First-principles data

| compound | symmetry | case | theory | result |
|---|---|---|---|---|
| CsYFeS3 | No. 11 | - | r2SCAN+rVV10 | net magnetic moment μ 0.0 μB per atom |
| MnGa2 | No. 191 | - | HISS | net magnetic moment μ 0.0 μB per atom |
| Cu2FeSnS4 | I-42m | - | r2SCAN meta-GGA | percent expansion of the a axis for 1% volume expansion 0.31; Δc/c (%) per 1% ΔV/V 0.39 |
| TaW2N3 | P31m | - | vdW-DF2 | volume 13 Å^3/atom |
| Zr(HPO3)2 | No. 147 | - | HSE06 hybrid DFT | calculated direct gap E_g^dir 6.22 eV; calculated E_g (with SOC) 6.22 eV |
| Hf2MoCu | No. 225 | - | r2SCAN meta-GGA | modulus of elasticity in shear 64.7 GPa; Young's modulus (Y) 171 GPa; Poisson's ratio σ 0.32; ρ 12.3 g/cc; bulk modulus of elasticity 156 GPa; A^U 0.14 |
| Li2LaCeSe4 | No. 10 | - | r2SCAN+rVV10 | valence-band separation E_v1 − E_v2 within the VBM spin channel 1.31 eV; ΔE to VB top of opposite spin 1.33 eV |
| TaOI2Cl | No. 12 | (101) surface | r2SCAN+rVV10 | surface energy γ 0.2 J m⁻² |